First-principles data

DFT (r2SCAN) predicts that Na2PbZnF8 (Cmmm) has a Vzz at the Na nucleus of 0.48 ×10²¹ V/m², an EFG asymmetry parameter η at the Na site of 0.15, a magnitude of CQ(Na) of 1.20 MHz, a max. NQR freq. (Na) of 0.604 MHz, a Vzz at the Pb nucleus of 16.9 ×10²¹ V/m² and an EFG asymmetry parameter η at the Pb site of 0.13.

DFT (r2SCAN) gives VAu5 (Amm2) (remark: doubtful: this method may have relaxed the cell to another structure than the given one) a near-Fermi-level density of states (DOS, window half-width ≈ 0.4 eV) of 0.461 states/eV per atom, an electron spin polarization in an energy window around EF of 26.77 % and a Γ-point frequency of the computational cell's topmost phonon branch of 187.7 cm-1.

r²SCAN+rVV10 gives C15H17Cl2NO (Cc) a nearest-neighbour C–H distance of 1.08 Å, a dNN(C–C) of 1.39 Å, a nearest-neighbour C–O distance of 1.42 Å, a nearest-neighbour C–N distance of 1.44 Å and a nearest-neighbour C–Cl distance of 1.76 Å.

DFT (r2SCAN) gives Ca3Pd8Ga (R3m) a plasma energy of 3.21 eV, an rms electron group velocity at EF of 4.23 ×10⁵ m/s, a bulk resistivity × electron mean free path of 21.0 ×10⁻¹⁶ Ω m², a min. plasma freq. of 2.94 eV, a maximum plasma frequency of 3.34 eV and a ρ × λ (best axis) of 19.3 ×10⁻¹⁶ Ω m².